Simulation summary

1. cubic HfO2(110)/BaSnO3(110) heterojunction: r2SCAN+rVV10 with HSE06 band edges valence band offset of HfO2 with respect to BaSnO3 0.717 eV, conduction band offset of HfO2 with respect to BaSnO3 3.56 eV
2. I-42d ZnSiAs2(110) on F-43m GaP(110): r2SCAN+rVV10 with dielectric-dependent hybrid r2SCAN band edges (remark: not checked against measurements) valence band offset of ZnSiAs2 with respect to GaP 0.39 eV, conduction band offset of ZnSiAs2 with respect to GaP -0.14 eV
3. KPrTe2(0001)/cubic ZrO2(111) heterojunction: r2SCAN+rVV10 with HSE06 band edges (remark: 4f levels left out) valence band offset of KPrTe2 with respect to ZrO2 4.74 eV, conduction band offset of KPrTe2 with respect to ZrO2 1.35 eV
4. LiF(100)/monoclinic Al2O3(100) heterojunction: r2SCAN+rVV10 with HSE06 band edges valence band offset of LiF with respect to Al2O3 -2.77 eV, conduction band offset of LiF with respect to Al2O3 2.44 eV
5. Sr3Sn2O7(100)/t-ZrO2(001) heterojunction: r2SCAN+rVV10 with HSE06 band edges valence band offset of Sr3Sn2O7 with respect to ZrO2 0.77 eV, conduction band offset of Sr3Sn2O7 with respect to ZrO2 -0.79 eV
6. InSb(110)/CdTe(110) heterojunction: HSE06 hybrid DFT valence band offset of InSb with respect to CdTe 0.76 eV [measured: the interface of InSb with CdTe: valence band offset = 0.87 eV (in size, (100) face, room temperature deposit, not ordered, abrupt interface, soft X-ray photoemission)]
7. t-ZrO2(001)/TaON(100) heterojunction: r2SCAN+rVV10 with HSE06 band edges valence band offset of ZrO2 with respect to TaON -1.76 eV, conduction band offset of ZrO2 with respect to TaON 0.86 eV
8. Cmc21 Mg2PN3(100) on Pbam PbZrO3(011): r2SCAN+rVV10 with HSE06 band edges valence band offset of Mg2PN3 with respect to PbZrO3 0.327 eV, conduction band offset of Mg2PN3 with respect to PbZrO3 1.94 eV
9. P21/c HfO2(111) on R-3m LaCuO2(01-12): r2SCAN+rVV10 with HSE06 band edges valence band offset of HfO2 with respect to LaCuO2 -1.19 eV, conduction band offset of HfO2 with respect to LaCuO2 0.66 eV
10. Fm-3m MgO(100) on Pnnm InS(010): r2SCAN+rVV10 with HSE06 band edges valence band offset of MgO with respect to InS 0.380 eV, conduction band offset of MgO with respect to InS 5.19 eV
11. Ga2Te5(101)/YScO3(100) heterojunction: r2SCAN+rVV10 with HSE06 band edges valence band offset of Ga2Te5 with respect to YScO3 2.44 eV, conduction band offset of Ga2Te5 with respect to YScO3 -2.37 eV
12. AlSb(110)/Bi2In4S9(001) heterojunction: r2SCAN+rVV10 with HSE06 band edges valence band offset of AlSb with respect to Bi2In4S9 0.89 eV
13. 4H SiC(11-20)/t-ZrO2(001) heterojunction: r2SCAN+rVV10 with HSE06 band edges valence band offset of SiC with respect to ZrO2 3.04 eV, conduction band offset of SiC with respect to ZrO2 0.49 eV
14. BaNb2O6(021)/GaP(100) heterojunction: r2SCAN+rVV10 with HSE06 band edges valence band offset of BaNb2O6 with respect to GaP -3.84 eV, conduction band offset of BaNb2O6 with respect to GaP -1.71 eV
15. CuGaO2(01-12)/InAs(100) heterojunction, coincidence cell 2: r2SCAN+rVV10 with HSE06 band edges valence band offset of CuGaO2 with respect to InAs -0.843 eV, conduction band offset of CuGaO2 with respect to InAs 1.31 eV
16. hexagonal MoS2(0001)/HfSe2(0001) heterojunction, coincidence cell 2: r2SCAN+rVV10 with HSE06 band edges valence band offset of MoS2 with respect to HfSe2 -0.0497 eV, conduction band offset of MoS2 with respect to HfSe2 0.398 eV
17. YOF(0001)/ε-GaSe(0001) heterojunction: r2SCAN+rVV10 with HSE06 band edges valence band offset of YOF with respect to GaSe -1.88 eV, conduction band offset of YOF with respect to GaSe 2.99 eV
18. F-43m GaP(111)B on R-3m YOF(0001): r2SCAN+rVV10 with HSE06 band edges valence band offset of GaP with respect to YOF 3.09 eV, conduction band offset of GaP with respect to YOF -1.36 eV
19. CuGaSe2(110)/ZnSe(110) heterojunction: r2SCAN+rVV10 with dielectric-dependent hybrid r2SCAN band edges valence band offset of CuGaSe2 with respect to ZnSe 1.04 eV [measured: the interface of ZnSe with CuGaSe2: valence band offset = 0.6 eV (in size, core-level XPS)]
20. Na2S(110)/SiC2N4(110) heterojunction, coincidence cell 2: r2SCAN+rVV10 with HSE06 band edges valence band offset of Na2S with respect to SiC2N4 0.660 eV, conduction band offset of Na2S with respect to SiC2N4 -1.32 eV
21. AlInN2(110) [wurtzite (10-10)]/RbF(100) heterojunction, coincidence cell 2: r2SCAN+rVV10 with HSE06 band edges valence band offset of AlInN2 with respect to RbF 3.76 eV, conduction band offset of AlInN2 with respect to RbF -1.47 eV
22. InP(110)/CuInSe2(110) heterojunction: r2SCAN+rVV10 with HSE06 band edges valence band offset of InP with respect to CuInSe2 -0.182 eV, conduction band offset of InP with respect to CuInSe2 0.458 eV
23. P-3c1 Mg4Nb2O9(0001) on P-3m1 HfSe2(0001): r2SCAN+rVV10 with HSE06 band edges valence band offset of Mg4Nb2O9 with respect to HfSe2 -0.18 eV, conduction band offset of Mg4Nb2O9 with respect to HfSe2 4.07 eV
24. C2/c Ta2O5(100) on Cmce BaSiN2(010): r2SCAN+rVV10 with HSE06 band edges valence band offset of Ta2O5 with respect to BaSiN2 -4.14 eV, conduction band offset of Ta2O5 with respect to BaSiN2 -3.59 eV